Sr3Ag2Zn9 [Immm]; r2SCAN; unscreened plasma energy of free electrons 4.26 eV; least unscreened plasma energy over polarisations 3.90 eV; lowest plasmon 10.68 eV; plasmonic quality −ε1/ε2 at 633 nm 1.0; sunlight absorbed by an opaque piece 29 %; daylight through a 10 nm film 29 %
Zr2GeTe [P63/mmc]; r2SCAN+rVV10; volume 22.4 Å³ per atom